We ran HSE06 on MgBeHg2Te4 (I-42m) (remark: without LO-TO splitting) and found that its maximum zone-center phonon frequency (no LO-TO splitting) is 414 1/cm.

When tetragonal K2ZrBr5I (I4mm, No. 107) is calculated with HSE06 (remark: without LO-TO splitting), the maximum zone-center phonon frequency (no LO-TO splitting) is 232 1/cm.

When rhombohedral Co3Ni (R-3m, No. 166) is calculated with MEAM (force field) (remark: without LO-TO splitting), the maximum zone-center phonon frequency (no LO-TO splitting) is 295 1/cm.

We ran r2SCAN on hexagonal Ca6MnN5 (P6_3/mcm, No. 193) (remark: without LO-TO splitting) and found that its maximum zone-center phonon frequency (no LO-TO splitting) is 754 1/cm.